Within DFT-r2SCAN, Sc3PdGaAl2Ge2 in Amm2 is found to have a palladium electric field gradient (Vzz) of 0.57 ×10²¹ V/m², an asymmetry parameter of the electric field gradient at Pd of 0.07, a Pd quadrupolar coupling constant CQ (absolute value) of 9.16 MHz, a max. NQR freq. (Pd) of 2.75 MHz, a gallium electric field gradient (Vzz) of -5.49 ×10²¹ V/m² and an asymmetry parameter of the electric field gradient at Ga of 0.21.
Within r2SCAN+rVV10, AgAu2GeTe4 in I-42m is found to have a silver electric field gradient (Vzz) of 3.50 ×10²¹ V/m², an asymmetry parameter of the electric field gradient at Ag of 0.00, a germanium electric field gradient (Vzz) of 0.22 ×10²¹ V/m², an asymmetry parameter of the electric field gradient at Ge of 0.00, a Ge quadrupolar coupling constant CQ (absolute value) of 1.03 MHz and a max. NQR freq. (Ge) of 0.172 MHz.
Within r2SCAN+rVV10, VS2 in R-3m is found to have a vanadium electric field gradient (Vzz) of -5.30 ×10²¹ V/m², an asymmetry parameter of the electric field gradient at V of 0.00, a V quadrupolar coupling constant CQ (absolute value) of 6.67 MHz and a max. NQR freq. (V) of 1.43 MHz.
tysonite-type BiF3 was studied in DFT-r2SCAN, where its bismuth electric field gradient (Vzz) equals 6.86 ×10²¹ V/m², its asymmetry parameter of the electric field gradient at Bi equals 0.65, its Bi quadrupolar coupling constant CQ (absolute value) equals 70.0 MHz and its max. NQR freq. (Bi) equals 11.2 MHz.
Within DFT-r2SCAN, Ba8In2Sn in C2/m is found to have an indium electric field gradient (Vzz) of -8.04 ×10²¹ V/m², an asymmetry parameter of the electric field gradient at In of 0.60, an In quadrupolar coupling constant CQ (absolute value) of 150 MHz, a max. NQR freq. (In) of 24.3 MHz, a tin electric field gradient (Vzz) of -8.01 ×10²¹ V/m² and an asymmetry parameter of the electric field gradient at Sn of 0.67.
Within r2SCAN+U, stibivanite-2O (VSb2O5) is found to have a vanadium electric field gradient (Vzz) of 6.96 ×10²¹ V/m², an asymmetry parameter of the electric field gradient at V of 0.13, a V quadrupolar coupling constant CQ (absolute value) of 8.76 MHz, a max. NQR freq. (V) of 1.87 MHz, an antimony electric field gradient (Vzz) of -37.3 ×10²¹ V/m² and an asymmetry parameter of the electric field gradient at Sb of 0.25.
Ba5GaSi2 in I4/mcm was studied in DFT-r2SCAN, where its gallium electric field gradient (Vzz) equals -5.34 ×10²¹ V/m², its asymmetry parameter of the electric field gradient at Ga equals 0.00, its Ga quadrupolar coupling constant CQ (absolute value) equals 22.1 MHz, its max. NQR freq. (Ga) equals 11.0 MHz, its silicon electric field gradient (Vzz) equals 1.96 ×10²¹ V/m² and its asymmetry parameter of the electric field gradient at Si equals 0.09.
La2InGa2 in C2/m was studied in DFT-r2SCAN, where its indium electric field gradient (Vzz) equals -5.55 ×10²¹ V/m², its asymmetry parameter of the electric field gradient at In equals 0.28, its In quadrupolar coupling constant CQ (absolute value) equals 104 MHz and its max. NQR freq. (In) equals 17.1 MHz.
Within r2SCAN+rVV10, Ag4Cl6F in C2 is found to have a fluorine electric field gradient (Vzz) of -10.8 ×10²¹ V/m² and an asymmetry parameter of the electric field gradient at F of 0.75.
Within r2SCAN+rVV10, FrRbTl2Cl8 in I-4 is found to have a francium electric field gradient (Vzz) of 1.29 ×10²¹ V/m², an asymmetry parameter of the electric field gradient at Fr of 0.00, a rubidium electric field gradient (Vzz) of 0.30 ×10²¹ V/m², an asymmetry parameter of the electric field gradient at Rb of 0.00, a Rb quadrupolar coupling constant CQ (absolute value) of 0.982 MHz and a max. NQR freq. (Rb) of 0.491 MHz.
Within DFT-r2SCAN, Co5Si2B in I4/mcm is found to have a silicon electric field gradient (Vzz) of 4.19 ×10²¹ V/m², an asymmetry parameter of the electric field gradient at Si of 0.15, a boron electric field gradient (Vzz) of 0.76 ×10²¹ V/m², an asymmetry parameter of the electric field gradient at B of 0.00, a B quadrupolar coupling constant CQ (absolute value) of 0.749 MHz and a max. NQR freq. (B) of 0.374 MHz.
LaMg2InGe in I4mm was studied in DFT-r2SCAN, where its lanthanum electric field gradient (Vzz) equals 4.39 ×10²¹ V/m², its asymmetry parameter of the electric field gradient at La equals 0.00, its La quadrupolar coupling constant CQ (absolute value) equals 21.9 MHz, its max. NQR freq. (La) equals 4.69 MHz, its magnesium electric field gradient (Vzz) equals -0.50 ×10²¹ V/m² and its asymmetry parameter of the electric field gradient at Mg equals 0.33.